DFT results

Pu₃V₂N₆ in I4/mmm, No. 139 by r2SCAN -> E_hull 0.0 meV per atom, cohesion energy 5.82 eV per atom, DOS(E_F) 0.42 per eV per atom, unrenormalized Sommerfeld coefficient γ_0 10.8 mJ/(mol K²), ρ_calc 11.06 g/cc, ΔH_f (incl. SOC) -1.478 eV per atom